Calculations on CuLiF4 (C2/m) with r²SCAN yield a conventional cell volume (Z = 2) of 128.2 Å³.
With HSE, we obtain for Cd5ZnS4Te2 (Cm) a conventional cell volume (24 atoms) of 661.1 Å³ and a volume per atom of 27.55 Å³.
With vdW-DF3-opt1, we obtain for SrSnO3 (R-3c) a conventional cell volume (hexagonal axes, Z = 6) of 399.9 Å³.
Calculations on Cs3F2Cl (P-3m1) with r2SCAN+D4 yield a conventional cell volume of 187.5 Å³, a number of atoms in the cell of 6 and a volume per atom of 31.25 Å³.
With r2SCAN+rVV10, we obtain for SbCNS3F6 (P-1) a conventional cell volume (Z = 2) of 373.7 Å³.
With AM05, we obtain for A15 GaV3 a conventional cell volume (Z = 2) of 106.2 Å³.
Calculations on MnCdOS (P4/nmm) with r²SCAN (remark: not the ground state) yield a conventional cell volume of 138.9 Å³ and a number of atoms in the cell of 8.
With SevenNet-0 (machine-learned potential), we obtain for VSi4C4Sn (Cm) a conventional cell volume (20 atoms) of 242.8 Å³.
Calculations on La3Mg4Ag2 (P-6) with GGA-PBE yield a conventional cell volume of 247.1 Å³ and a number of atoms in the cell of 9.
With HSE, we obtain for MgGa2SnN4 (I-42m) a conventional cell volume (Z = 2) of 200.5 Å³.
Calculations on B32 GaLi with r²SCAN yield a conventional cell volume (16 atoms) of 235.0 Å³.
With GGA-PBE, we obtain for Rh9Ti7 (Pm-3m) a conventional cell volume of 238.6 Å³ and a number of atoms in the cell of 16.
With revPBE, we obtain for RuZrSrBaO6 (F-43m) a conventional cell volume (40 atoms) of 560.6 Å³ and a volume per atom of 14.02 Å³.
With r²SCAN, we obtain for ZnGa4ON4 (P3m1) a conventional cell volume (Z = 2) of 230.0 Å³ and a volume per atom of 11.50 Å³.
With r²SCAN, we obtain for CdCu2Ge3S8 (P1) a conventional cell volume (14 atoms) of 295.8 Å³ and a volume per atom of 21.13 Å³.
With GGA-PBEsol, we obtain for PtB2 (Pmmn) a conventional cell volume of 58.88 Å³, a number of atoms in the cell of 6 and a volume per atom of 9.813 Å³.
Calculations on Ni2InSn (Fm-3m) with vdW-DF-C09 yield a conventional cell volume of 246.3 Å³, a number of atoms in the cell of 16 and a volume per atom of 15.39 Å³.
With rev-vdW-DF2, we obtain for LiCu3TiTe4 (P-43m) a conventional cell volume of 229.5 Å³, a number of atoms in the cell of 9 and a volume per atom of 25.50 Å³.
With r2SCAN+rVV10, we obtain for WSF4 (Pca2_1) a conventional cell volume (48 atoms) of 828.0 Å³ and a volume per atom of 17.25 Å³.
With mBEEF, we obtain for CoZr6Se2 (P-62m) a conventional cell volume (9 atoms) of 171.5 Å³ and a volume per atom of 19.06 Å³.
Calculations on NbSr3NaO6 (R-3c) with r²SCAN yield a conventional cell volume (hexagonal axes, 66 atoms) of 959.0 Å³.
With r2SCAN+rVV10, we obtain for GaHg2CuSe4 (I-4) a conventional cell volume (16 atoms) of 399.4 Å³.
Calculations on Rh5Sb3 (Cmmm) with PET-OMat-S (machine-learned potential) yield a conventional cell volume of 267.6 Å³ and a number of atoms in the cell of 16.
With r²SCAN, we obtain for W4Sn3CrCu24S32 (I-42m) a conventional cell volume (Z = 2) of 2374 Å³.